Computed values

Within MACE-MPA-0 (machine-learned potential), rhombohedral ordered Hg₀.₅Zn₀.₅Se (#160) is found to have a cell volume V (hexagonal axes, 12 atoms) of 326.0 Å³. Within PBE, monoclinic CSi₅ (#12) is found to have a cell volume V (24 atoms) of 396.0 Å³.